1. Mg3VO4 (P2/c, No. 13): r2SCAN+U avg. Bader charge (Mg) 1.75 e, avg. Bader charge (V) 1.45 e, avg. Bader charge (O) -1.67 e
2. CaInNpCl6 (P-31c, No. 163): r2SCAN+U formation energy per atom -2.2 eV/atom
3. La11Pd4Ag9 (Cmmm, No. 65): r2SCAN meta-GGA number of 5d electrons per lanthanum atom in filled states 2.2, occupied La 5d band centre relative to E_F -1.86 eV, number of 4f electrons per lanthanum atom in filled states 0.2, occupied La 4f band centre relative to E_F -1.87 eV, number of 4d electrons per palladium atom in filled states 9.2, occupied Pd 4d band centre relative to E_F -3.48 eV
4. BaHfCl6 (C2/c, No. 15): HSE06 hybrid DFT calculated band gap E_g 5.2 eV